DFT results

Formula; Space group; System; Functional; Remark; Result
Li2CrHf2S6 (lithium chromium hafnium sulfide); C2/m, No. 12; -; HSE; -; theoretical E_gap 1.2 eV
Hf3Zr3CuSb2 (hafnium zirconium copper antimonide); P-62m, No. 189; -; r²SCAN; -; "Hf 5d partial density of states at the Fermi level per eV per Hf atom 0.85; Zr 4d partial density of states at the Fermi level per eV per Zr atom 1.25; Cu 3d partial density of states at the Fermi level per eV per Cu atom 0.34; Sb 5s partial density of states at the Fermi level per eV per Sb atom 0.013; Sb 5p partial density of states at the Fermi level per eV per Sb atom 0.096"
TiSn7O16 (titanium tin oxide); Cmmm, No. 65; temperature: 300; Boltzmann equation in PET-MAD, on a structure that the potential relaxed and DFT didn't; -; "mean lattice thermal conductivity κL at 300 K (BTE, machine learning potential) 24.17 W/(m·K); phonon thermal conductivity in the direction of highest conductivity at 300 K from Boltzmann transport calculations with an ML potential 28.07 W/(m·K); lattice thermal conductivity along the least conductive direction at 300 K (BTE, machine-learned potential) 21.04 W/(m·K); ratio of largest to smallest principal lattice thermal conductivity at 300 K from the phonon Boltzmann equation with a machine-learnt potential 1.33; direction-averaged LTC in the isotopically pure limit at 300 K (MLP-based phonon BTE) 25.04 W/(m·K); avg. phonon linewidth/frequency (300 K, BTE, ML potential) 1.00 %"
4H-SiC–amorphous PTaO5 interface; -; -; dielectric-dependent PBE0; a learned potential made the glass; theoretical band gap of the dielectric 6.41 eV